When ludwigite-type Ni2MnO2(BO3) is calculated with r²SCAN+U, the hull distance is 0.0 meV per atom and the ρ is 5.17 g cm⁻³. We ran r2SCAN meta-GGA on orthorhombic Mg3MoN4 (Pmn2_1) (600 K) and found that its lattice thermal conductivity κL of an individual 100 nm crystallite along the a axis is 11 W m-1 K-1, its κL along b in a single 100 nm grain is 8.2 W m-1 K-1 and its lattice thermal conductivity along the c axis within a single 100 nm grain is 13 W m-1 K-1. We ran r²SCAN+rVV10 on HfTiS2Se2 (Cm) and found that its theoretical energy band gap is 0.25 eV. When monoclinic HfSi2O6 (Cm) is calculated with HSE06 hybrid DFT, the theoretical direct band gap is 4.541 eV. When C5H5NICl (P-1) is calculated with r²SCAN+rVV10, the m*h (10° off [111]) is 3.3 m0, the hole effective mass at 29° from the normal to the bc plane is 14 m0 and the m*h (14° off [11−1]) is 23 m0. When triclinic Rb2In2(Te4O10)(TeO3)2 (P-1) (structure relaxed at the r²SCAN level) is calculated with evGW0, the theoretical energy band gap is 5.39 eV. We ran r2SCAN meta-GGA on rhombohedral CaRh2RuO6 (R3) and found that its E_form is -1.42 eV/atom. When trigonal Be6Cd2Zn4Te11Br (P3m1) (two solute atoms far from each other) is calculated with PET-OMat-S (machine-learned potential), the defect–defect interaction energy (negative if attractive) is -0.255 eV. We ran DFT (PBEsol) on monoclinic Y4PAsBi2 (P2/m) (at the lattice parameters of Sc4PAsBi2) and found that its min. optical phonon freq. at Γ (imag. as negative) is 67.14 1/cm. We ran r2SCAN meta-GGA on Sr3PdAl3Si2 (P-62m) and found that its avg. Im ε_inter for λ from 800 to 2500 nm is 24. We ran r2SCAN meta-GGA on tetragonal Ta2NiB2 (P4/mbm) and found that its shortest B–B bond length is 1.79 Å, its minimum nickel–boron bond distance d_min is 2.35 Å and its minimum tantalum–boron bond distance d_min is 2.39 Å. We ran r2SCAN meta-GGA on a neutral Ru vacancy in Ca2Ru2O7 (Fd-3m) (Ru-rich) and found that its formation energy before relaxation is 9.79 eV and its ΔM_net is 2 Bohr magnetons. We ran r2SCAN meta-GGA on hexagonal ScMn6AlGe5 (P-6m2) and found that its electronic density of states at the Fermi level N(EF) is 0.44 per eV per atom. When orthorhombic Ba2Cu3O5 (Cmmm) is calculated with HSE06 hybrid DFT, the electronic part of the relative permittivity (εel) is 4.77, the refraction index is 2.18, the birefringence δ is 0.522, the reflectance in the transparent region below the gap is 0.138 and the high-frequency polarizability α∞ is 19.9 Å³ per formula unit. When trigonal Sr3PuRe2N8 (P-3m1) is calculated with r2SCAN meta-GGA, the hull distance is 0.0 meV per atom, the cohesive energy of the solid is 5.40 eV/atom, the ρ is 7.13 g cm⁻³ and the ΔEf with SOC is -0.979 eV/atom. When the cubic LaPd3 (110)/orthorhombic SrY2O4 (001) interface is calculated with r²SCAN+rVV10, the smallest cross-interface atomic separation is 2.25 Å and the interface dipole (ID) is 1.17 eV. We ran r²SCAN+U on InUI6 (R-3) and found that its net magnetization is 0.00 Bohr magnetons per atom. We ran r²SCAN+rVV10 on In2O3–SnO2 glass (51.5 mol% In2O3, 48.5 mol% SnO2) (remark: a learned potential made the glass; this method failed its lab check; its conductivities tend to be low) and found that its Allen–Feldman (AF) thermal conductivity at room temperature is 0.781 W m-1 K-1 and its thermal diffusivity coefficient at room temperature is 0.318 mm²/s. We ran r²SCAN+SOC on CaAg2Sn (P4/mmm) (remark: doubtful) and found that its mean Fermi speed is 8.749 10⁵ m/s. We ran r2SCAN meta-GGA on PrMoO4Br (P-1) and found that its hole eff. mass (a direction) is 0.64 m0. We ran r²SCAN+U on monoclinic NiAu2F8 (P2_1/c) and found that its AFM–PM transition temperature TN is 5.5 K, its T_ord (mean field) is 9.3 K, its TCW is -8.4 K, its energy span of the magnon dispersion is 2.6 meV, its maximum magnon propagation speed is 2.2 km/s and its slowest magnon speed is 0.30 km/s. We ran r2SCAN meta-GGA on orthorhombic TiTa2C3 (Immm) and found that its free-carrier plasma frequency is 6.79 eV, its vF,rms is 8.10 ×10⁵ m/s, its λ × ρ0 is 8.96 ×10⁻¹⁶ Ω m², its minimum plasma energy ħω_p is 6.41 eV, its maximum plasma frequency is 7.00 eV and its ρ × λ (best axis) is 8.47 ×10⁻¹⁶ Ω m². We ran r2SCAN meta-GGA on hexagonal HfWC2 (P6_3/mmc) and found that its ρ is 14.21 g cm⁻³, its energy relative to competing phases is 62 meV per atom, its cohesive energy of the solid is 7.96 eV/atom and its DOS at the Fermi level is 0.09 per eV per atom. When Ba2Sr2Zn3 (R-3m) is calculated with r2SCAN meta-GGA, the optical absorption per unit volume of a small spherical particle in water between 400 and 700 nm is 40 μm²/μm³ and the optical absorption per unit volume of a small spherical particle in water between 700 and 1350 nm is 8.5 μm²/μm³. When Ga4O3N2 (P63/mmc) (temperature: 300) is calculated with Boltzmann equation in PET-MAD, on a structure that the potential relaxed and DFT didn't, the relative coherence contribution to the lattice thermal conductivity at room temperature (BTE, machine-learned potential) is 4.38 %, the four-phonon scattering rate normalized to the total rate for heat-carrying phonons at room temperature (BTE with MLP force constants) is 7.2 %, the phonon mean free path at 50% cumulative lattice thermal conductivity at room temperature (BTE, machine-learning potential) is 17.6 nm, the lattice thermal conductivity along the a axis at room temperature from the Boltzmann transport equation with a machine learning interatomic potential is 10.66 W m-1 K-1, the lattice contribution to the thermal conductivity along b at room temperature (Boltzmann transport, ML interatomic potential) is 10.66 W m-1 K-1 and the phonon thermal conductivity along the c axis at room temperature from the BTE with an ML potential is 6.64 W m-1 K-1. When trigonal Al2Cr4Se9 (P-3c1) is calculated with r2SCAN meta-GGA, the average electron effective mass is 0.60 m0. We ran r2SCAN meta-GGA on monoclinic HfZrNiP (P2_1/m) and found that its E_form is -1.08 eV/atom. When hexagonal Mg2NbB6 (P6/mmm) is calculated with r2SCAN meta-GGA, the bare conduction-electron plasma energy Ep is 4.26 eV, the smallest eigenvalue of the unscreened plasma frequency tensor is 1.97 eV, the lowest bulk plasmon energy is 21.37 eV, the solar absorptance of an opaque sample is 54 % and the width of the hyperbolic frequency range is 0.77 eV. When rhombohedral Ga5NAs4 (R3m) is calculated with DFT (PBEsol), the min. optical phonon freq. at Γ (imag. as negative) is 43.39 1/cm. When trigonal Nb3TeCl7 (P-3m1) is calculated with r²SCAN+rVV10, the exfoliation energy (E_exf) is 15.2 meV/Å², the layer exfoliation energy (ΔE_exf) is 57 meV per atom, the work function difference ΔΦ between the two faces of the monolayer is 0.27 eV and the layer thickness between outermost atomic planes is 3.71 Å. When orthorhombic Cs2VF6 (Cmcm) is calculated with r²SCAN+U, the absolute difference between majority- and minority-spin VBM energies is 2.54 eV and the opposite-spin CBM relative to the overall CBM is 0.76 eV. When hcp elemental terbium (P6_3/mmc) is calculated with r2SCAN meta-GGA, the Tb-5d N(EF) per eV per Tb atom is 1.09.